Calculated properties

| Crystal | Symmetry | Theory | Result |
|---|---|---|---|
| intermetallic BaAgAu<sub>4</sub> | F-43m | r2SCAN meta-GGA | states at Fermi level with spin-orbit coupling 0.49 per eV per atom |
| Zr2Ni3Ir3 | Pmmm | r2SCAN meta-GGA | states at Fermi level with spin-orbit coupling 0.52 per eV per atom; cohesive energy with spin-orbit coupling 6.11 eV/atom |